With rVV10, we obtain for C4H4Br2HgN2 (C2/c) a cell volume of 749.7 Å³ and a number of formula units Z of 4.